DFT results

Calculations on monoclinic BaNi₂Sn₂ [C2/m, #12] with r2SCAN meta-GGA yield a Ba 5p PDOS per atom integrated over occupied states of 6.0, a centre of gravity of the occupied Ba 5p states with respect to the Fermi energy of -13.68 eV, a Ni 3d PDOS per atom integrated over occupied states of 9.0, a centre of gravity of the occupied Ni 3d states with respect to the Fermi energy of -1.67 eV, a Sn 5s PDOS per atom integrated over occupied states of 1.6 and a centre of gravity of the occupied Sn 5s states with respect to the Fermi energy of -7.46 eV.
Calculations on rhombohedral Ba₂PdGa [R3m, #160] with r2SCAN+rVV10 yield a Ga 4p PDOS per atom integrated over occupied states of 2.7 and a centre of gravity of the occupied Ga 4p states with respect to the Fermi energy of -1.78 eV.
With r2SCAN meta-GGA, we obtain for tetragonal Ba₂Pd₄Ge₃Bi [P-4m2, #115] a Ba 5p PDOS per atom integrated over occupied states of 6.0, a centre of gravity of the occupied Ba 5p states with respect to the Fermi energy of -13.44 eV, a Pd 4d PDOS per atom integrated over occupied states of 9.4, a centre of gravity of the occupied Pd 4d states with respect to the Fermi energy of -3.22 eV, a Ge 4s PDOS per atom integrated over occupied states of 1.6 and a centre of gravity of the occupied Ge 4s states with respect to the Fermi energy of -8.48 eV.
With r2SCAN meta-GGA, we obtain for tetragonal Ba₂Pd₄Sn₃As [P-4m2, #115] a Ba 5p PDOS per atom integrated over occupied states of 6.0, a centre of gravity of the occupied Ba 5p states with respect to the Fermi energy of -13.47 eV, a Pd 4d PDOS per atom integrated over occupied states of 9.4, a centre of gravity of the occupied Pd 4d states with respect to the Fermi energy of -3.14 eV, a Sn 5s PDOS per atom integrated over occupied states of 1.6 and a centre of gravity of the occupied Sn 5s states with respect to the Fermi energy of -7.38 eV.
Calculations on MgTiNi2Sb2 [I-42d] with r2SCAN meta-GGA yield a Sb 5p PDOS per atom integrated over occupied states of 4.1 and an occupied Sb 5p band centre relative to the VBM of -3.77 eV.
With r2SCAN meta-GGA, we obtain for tetragonal BaMg₂ZnGe [I4mm, #107] a Ba 5p PDOS per atom integrated over occupied states of 6.0, a centre of gravity of the occupied Ba 5p states with respect to the Fermi energy of -13.61 eV, a Zn 3d PDOS per atom integrated over occupied states of 10, a centre of gravity of the occupied Zn 3d states with respect to the Fermi energy of -7.26 eV, a Ge 4s PDOS per atom integrated over occupied states of 1.8 and a centre of gravity of the occupied Ge 4s states with respect to the Fermi energy of -8.13 eV.
Calculations on tetragonal Cu₂RhSn [P4/mmm, #123] with r2SCAN meta-GGA yield a Sn 5p PDOS per atom integrated over occupied states of 2.9 and a centre of gravity of the occupied Sn 5p states with respect to the Fermi energy of -4.66 eV.
With r2SCAN meta-GGA, we obtain for tetragonal Ta₂MoIr [P4/mmm, #123] a Ta 5d PDOS per atom integrated over occupied states of 3.8, a centre of gravity of the occupied Ta 5d states with respect to the Fermi energy of -3.31 eV, a Mo 4d PDOS per atom integrated over occupied states of 5.4, a centre of gravity of the occupied Mo 4d states with respect to the Fermi energy of -2.66 eV, an Ir 5d PDOS per atom integrated over occupied states of 7.8 and a centre of gravity of the occupied Ir 5d states with respect to the Fermi energy of -4.14 eV.
With r2SCAN meta-GGA, we obtain for cubic La₄NiAl₁₂ [Im-3m, #229] an Al 3p PDOS per atom integrated over occupied states of 2.0 and a centre of gravity of the occupied Al 3p states with respect to the Fermi energy of -2.94 eV.
With r2SCAN meta-GGA, we obtain for orthorhombic Hf₂Zr₆Co₃Au [C222, #21] a Hf 5d PDOS per atom integrated over occupied states of 3.0, a centre of gravity of the occupied Hf 5d states with respect to the Fermi energy of -1.74 eV, a Zr 4d PDOS per atom integrated over occupied states of 3.1, a centre of gravity of the occupied Zr 4d states with respect to the Fermi energy of -1.58 eV, a Co 3d PDOS per atom integrated over occupied states of 7.9 and a centre of gravity of the occupied Co 3d states with respect to the Fermi energy of -2.01 eV.
With r2SCAN+rVV10, we obtain for monoclinic Cs₂Hg₂P₂Se₆ [C2/m, #12] a Cs 5p PDOS per atom integrated over occupied states of 6.0, an occupied Cs 5p band centre relative to the VBM of -8.29 eV, a Hg 5d PDOS per atom integrated over occupied states of 9.9, an occupied Hg 5d band centre relative to the VBM of -6.91 eV, a P 3p PDOS per atom integrated over occupied states of 3.0 and a Se 4p PDOS per atom integrated over occupied states of 4.6.
Calculations on Cs4Pr6C2I13 [I41/amd] with r2SCAN+rVV10 yield a Cs 5p PDOS per atom integrated over occupied states of 6.0, a centre of gravity of the occupied Cs 5p states with respect to the Fermi energy of -11.32 eV, a Pr 5d PDOS per atom integrated over occupied states of 2.2, a C 2p PDOS per atom integrated over occupied states of 3.0, an I 5p PDOS per atom integrated over occupied states of 5.4 and a centre of gravity of the occupied I 5p states with respect to the Fermi energy of -4.77 eV.
Calculations on triclinic Tl₄Nb₂S₁₁ [P-1, #2] with r2SCAN+rVV10 yield a Tl 6s PDOS per atom integrated over occupied states of 1.9, an occupied Tl 6s band centre relative to the VBM of -4.21 eV, a Tl 6p PDOS per atom integrated over occupied states of 0.9, a Nb 4d PDOS per atom integrated over occupied states of 3.9, a S 3p PDOS per atom integrated over occupied states of 4.3 and an occupied S 3p band centre relative to the VBM of -3.04 eV.
Calculations on LaErO3 [Pnma] with r2SCAN meta-GGA yield an O 2p PDOS per atom integrated over occupied states of 4.8 and an occupied O 2p band centre relative to the VBM of -1.30 eV.
Calculations on hexagonal ZrSbH [P-6m2, #187] with r2SCAN meta-GGA yield a H 1s PDOS per atom integrated over occupied states of 1.2 and a centre of gravity of the occupied H 1s states with respect to the Fermi energy of -5.34 eV.
Calculations on orthorhombic USn₂Se₄ [Pbam, #55] with r2SCAN+rVV10 yield a Se 4p PDOS per atom integrated over occupied states of 4.4 and an occupied Se 4p band centre relative to the VBM of -2.86 eV.